First-principles data

trigonal Ge2As2Te5 (0001) deposited on tetragonal BaS3 (100) by r²SCAN+rVV10 → work of separation (WoS) 0.381 J m⁻², minimum atom–atom distance between film and substrate 3.21 Å, interface dipole potential step ΔV 0.0513 eV
monoclinic Sn2WO5 [P21/c] by r²SCAN+rVV10 and r²SCAN → Fröhlich α (holes) 4.42, hole polaron binding energy 231 meV, ⟨ħω_LO⟩ 50 meV